Calculated properties

tetragonal ZrTi2AgN [P4/mmm] by DFT (r2SCAN) -> energy above hull 75 meV/atom, cohesive energy 5.39 eV/atom, states at Fermi level 0.43 per eV per atom, unenhanced Sommerfeld coefficient 5.05 mJ/(mol K²), density 6.66 g/cm³